Computed values

At the r2SCAN+rVV10 level, Ra2H2Te [I4/mmm] shows a vib. entropy (50 K) of 41.5 J/(mol K), a vib. entropy (100 K) of 85.0 J/(mol K), a vib. entropy (200 K) of 136.5 J/(mol K), a vib. entropy (298 K) of 170.5 J/(mol K), a vib. entropy (600 K) of 243.0 J/(mol K) and a vib. entropy (1000 K) of 303.0 J/(mol K).

At the PBEsol+DMFT level, InMg3Ni2Rh2 [Fmmm] shows a linear specific heat coefficient γ of 5.368 mJ/(mol K²).

At the PBEsol+DMFT level, Nb2CoIr3 [R-3m] shows a linear specific heat coefficient γ of 24.762 mJ/(mol K²).

At the r2SCAN+rVV10 level, NiSr2Sb2 [C2/m] shows an energy above the convex hull of 76 meV atom⁻¹, a cohesive energy per atom of 3.75 eV/atom, a DOS(E_F) of 0.49 per eV per atom, a Sommerfeld parameter γ from the bare DOS at E_F of 5.75 mJ/(mol K²), a mass density of 5.51 g/cm3 and a DFT+SOC formation energy of -0.871 eV/atom.